Calculated properties

r2SCAN predicts that cubic LuH₂ has a total magnetic moment of 0.00 μB per formula unit.
r2SCAN gives monoclinic Yb₅Re₂O₁₂ in C2/m, no. 12 a total magnetic moment of 4.00 μB per formula unit.
r2SCAN+rVV10 predicts that Al8Cr3Te16 in P-3m1 (remark: the magnetic order is undecided) has a total magnetic moment of 10.00 μB per formula unit.
r2SCAN predicts that BaHgICl in P4/nmm has a total magnetic moment of 0.00 μB per formula unit.
r2SCAN predicts that orthorhombic LiNb₈O₁₄ in Pmc2₁, no. 26 (remark: the magnetic order is undecided) has a total magnetic moment of 1.00 μB per formula unit.
r2SCAN+rVV10 gives HfClF3 in Fmmm a total magnetic moment of 0.00 μB per formula unit.
r2SCAN predicts that tetragonal MnAu₆ in P4/mmm, no. 123 has a total magnetic moment of 0.00 μB per formula unit.
r2SCAN gives Pd2Ti4N3 in P-3m1 a total magnetic moment of 0.00 μB per formula unit.
r2SCAN+U predicts that Sr2UAmO6 in P21/c has a total magnetic moment of 7.0 μB per formula unit.
r2SCAN+U gives Ti2Ge2O5 in Pnma a total magnetic moment of 0.00 μB per formula unit.
PBE+U gives orthorhombic CsPdCoF₅ in Imma, no. 74 a total magnetic moment of 0.00 μB per formula unit.
HSE06 gives trigonal Ba₃CaFeRuO₉ in P3m1, no. 156 (remark: another spin order may be lower) a total magnetic moment of 6.0 μB per formula unit.
PBE+U gives Li2NiTi3O8 in R3 a total magnetic moment of 0.00 μB per formula unit.
r2SCAN+U predicts that tetragonal CoB₂O₄ in I4̄2d, no. 122 has a total magnetic moment of 0.00 μB per formula unit.
r2SCAN gives hexagonal Zr₃Mo₃BP₂ in P6̄2m, no. 189 a total magnetic moment of 0.00 μB per formula unit.
r2SCAN+U predicts that β-MgMoO₄ has a total magnetic moment of 0.00 μB per formula unit.
r2SCAN predicts that orthorhombic Mo₂FeB₂ in Pbam, no. 55 has a total magnetic moment of 0.00 μB per formula unit.
PBE predicts that orthorhombic MnNbO₄ in Cmmm, no. 65 (remark: not the ground state) has a total magnetic moment of 4.00 μB per formula unit.
PBE+U gives tetragonal EuCu₄Ga₂ in I4/mcm, no. 140 (remark: another spin order may be lower) a total magnetic moment of 7.17 μB per formula unit.
r2SCAN gives LiNi5 in P-62m (remark: another spin order may be lower) a total magnetic moment of 3.22 μB per formula unit.
r2SCAN gives orthorhombic CsZnAs in Imma, no. 74 a total magnetic moment of 0.00 μB per formula unit.
r2SCAN+rVV10 gives rhombohedral ScP₂Se₆ in R3, no. 146 a total magnetic moment of 1.0 μB per formula unit.
PBE predicts that tetragonal RhCoPt₂ in P4/mmm, no. 123 has a total magnetic moment of 2.9 μB per formula unit.
r2SCAN+rVV10 gives LiCaLaSe3 in Imm2 a total magnetic moment of 0.00 μB per formula unit.